Computed values

formula & symmetry & case & method & ratio of the maximum n-type power factor along the best axis to the worst-axis power factor at the same carrier concentration (AMSET, 300 K) & maximum n-type thermoelectric figure of merit at room temperature for an assumed κL & electron deformation potential [eV] & AMSET input high-frequency relative permittivity & static relative permittivity supplied to AMSET & effective polar phonon energy [meV] \\
\hline
Ga3AlO6 & Cm & temperature: 300, carriers: electrons, doping: 19 & r2SCAN & 1.1 & 0.09 & 7.1 & 3.6 & 10.3 & 71 \\